DFT results

ScIn3S6 in R3 | r²SCAN | magnetic moment per atom: 0.00 μ_B/atom
Ni2ZrSi in P6_3/mmc, hexagonal | r2SCAN + spin-orbit coupling | orbital moment of Ni for c-axis magnetisation: 0.008 μB | local orbital moment on Ni for spin quantisation along the a axis: 0.005 μB
I4/mmm Sr2ZnN2(110) on Cmcm TlI(010) | r2SCAN+rVV10 | work of interfacial separation: 0.646 J/m2 | minimum distance across the interface d_min: 2.54 Å | dipole-induced potential shift at the interface: -0.874 eV
Zn2TeSe in P3m1, trigonal, electron transport | r2SCAN + spin-orbit coupling | maximum power factor divided by relaxation time at room temperature: 1.4 ×10¹⁰ W/(m K² s) | maximum power factor divided by relaxation time at 600 K: 4.0 ×10¹⁰ W/(m K² s) | maximum power factor divided by relaxation time at 900 K: 7.2 ×10¹⁰ W/(m K² s)